First-principles data

InHoS$_2$ [R-3m]; r²SCAN+rVV10; cell volume V (hexagonal axes) 298.9 Å³; number of formula units Z 3
Ag3Zn4In [Pmma]; DFT (r2SCAN); volume of the unit cell (Z = 2) 263.0 Å³
In$_2$Mg$_2$LaCa [P-3m1]; DFT (r2SCAN); unit cell volume 167.1 Å³; number of atoms in the cell 6
CuAu-ordered GaInSb$_2$; PBE+D3; unit-cell volume 129.6 Å³; number of formula units Z 1
Zn$_2$PtNa [Fm-3m]; DFT (r2SCAN); unit cell volume 245.4 Å³; number of atoms in the cell 16; volume per atom 15.34 Å³
BiPO$_4$ (bismuth orthophosphate) [Cmcm]; DFT (PBEsol); unit cell volume 321.2 Å³; number of atoms in the cell 24
CuNi$_2$Rh$_4$Co [P4mm]; DFT (r2SCAN) (remark: doubtful); cell volume (Z = 1) 100.9 Å³
NbNi2Ga [P4/mmm]; DFT (PBEsol); volume of the conventional unit cell (4 atoms) 51.18 Å³
Mg$_3$BeSe$_2$Te$_2$ [Pmm2]; PET-OMat-S+D3(BJ) (machine-learned potential); unit-cell volume (Z = 1) 212.0 Å³; volume per atom 26.50 Å³
Sn$_8$CuY$_4$ [Pmm2]; DFT (r2SCAN); unit cell volume (13 atoms) 329.2 Å³
AuAs [P-3m1]; PET-OMat-S (machine-learned potential); volume of the unit cell 88.83 Å³; number of formula units Z 2
NiMgAs [F-43m]; DFT (LDA); volume of the conventional unit cell 181.1 Å³; number of atoms in the cell 12; volume per atom 15.09 Å³
SnCdAsSb [I2$_1$2$_1$2$_1$]; DFT (r2SCAN); unit cell volume (16 atoms) 505.7 Å³
ZnMgSe$_2$ [P3m1]; AM05; cell volume 100.8 Å³; number of atoms in the cell 4
Bi$_2$GaCs$_3$ [Ibam]; r²SCAN+rVV10; cell volume V (Z = 4) 1107 Å³
BiGaIn$_6$ [P4/mmm]; DFT (r2SCAN); volume of the unit cell 210.4 Å³; number of atoms in the cell 8; volume per atom 26.30 Å³